zvyagintsevite (Pd3Pb) by LDA → cell volume 64.26 Å³, number of atoms in the cell 4
Ga3AlP4 [P-4m2] by r2SCAN → volume of the unit cell 162.4 Å³, number of atoms in the cell 8, volume per atom 20.30 Å³
Al4PAs3 [Pmm2] by GFN1-xTB (tight binding) → unit cell volume 172.4 Å³, number of formula units Z 1
CsMgRhCl6 [P312] by r2SCAN+D3(BJ) → unit cell volume (9 atoms) 265.5 Å³
SmCoSi2 [Cmcm] by r2SCAN → volume of the conventional unit cell (16 atoms) 266.6 Å³
CrRu3 [Pm-3m] by LAK → volume of the unit cell (Z = 1) 54.47 Å³
LiAsO3 [Fddd] by r2SCAN → unit cell volume 764.0 Å³, number of atoms in the cell 80, volume per atom 9.550 Å³
Co3PtPd8Ni4 [R3m] by EAM (force field) → cell volume (hexagonal axes) 643.2 Å³, number of atoms in the cell 48, volume per atom 13.40 Å³
Cu14Zn9Si3 [R3m] by r2SCAN → cell volume (hexagonal axes, Z = 3) 964.1 Å³
TaVCN [R3m] by PBEsol → cell volume (hexagonal axes, Z = 3) 118.0 Å³
NiZnSnO4 [Imma] by PBE+U → unit cell volume 331.2 Å³, number of formula units Z 4
Sc2O [P-3m1] by rMS-RPBEl → unit cell volume (Z = 1) 48.15 Å³, volume per atom 16.05 Å³
NbMoO5Br [P2_1] by r2SCAN+rVV10 → conventional cell volume (Z = 2) 266.6 Å³
Mg2IrAl [P6_3/mmc] by r2SCAN → cell volume V (Z = 2) 139.1 Å³
Zr5Bi [Cmmm] by r2SCAN → volume of the unit cell 279.8 Å³, number of formula units Z 2, volume per atom 23.32 Å³
Zr4FeGa [P4/mcc] by MACE-MPA-0 (machine-learned potential) → conventional cell volume 236.4 Å³, number of atoms in the cell 12
Sr2SnTiO6 [Fm-3m] by PET-OMat-S (machine-learned potential) → cell volume (Z = 4) 523.2 Å³
Cd2HgSeTe2 [Cm] by r2SCAN → cell volume 397.4 Å³, number of formula units Z 2
Sn5Si3Ge2 [Cm] by HSE03 → unit-cell volume 554.1 Å³, number of formula units Z 2
ruthenium by PBEsol → unit cell volume 26.61 Å³, number of atoms in the cell 2
Zr2VNi9 [P4/mmm] by r2SCAN → unit cell volume (Z = 1) 146.8 Å³
Ba4SiGeTe4Se4 [Pm] by r2SCAN → unit cell volume 488.6 Å³, number of formula units Z 1
calcium diazenide [I4/mmm] by LDA → cell volume (6 atoms) 71.61 Å³
AlB2-type tantalum diboride by r2SCAN+D3 → unit-cell volume (3 atoms) 27.03 Å³
Sc2Ti2ReAl3 [I-4m2] by r2SCAN → unit cell volume 271.5 Å³, number of atoms in the cell 16, volume per atom 16.97 Å³
Cs2Sn2Br5I [Amm2] by PBEsol → cell volume V 784.5 Å³, number of formula units Z 2
manganese silicon nitride [Pna2_1] by r2SCAN → unit cell volume 171.2 Å³, number of formula units Z 4
Nb5Re [P4/mmm] by MACE-MPA-0 (machine-learned potential) → conventional cell volume (6 atoms) 105.4 Å³, volume per atom 17.56 Å³
CsSbO3 [Pm-3m] by LDA → unit cell volume 67.88 Å³, number of formula units Z 1, volume per atom 13.58 Å³
spinel cobalt ferrite [Fd-3m] by HSE06 → unit cell volume (56 atoms) 599.2 Å³, volume per atom 10.70 Å³
Be2BP5O16 [P2] by r2SCAN+rVV10 → volume of the conventional unit cell (24 atoms) 273.4 Å³
ZnCdC2O6 [R-3] by PBEsol → volume of the unit cell (hexagonal axes, 30 atoms) 310.8 Å³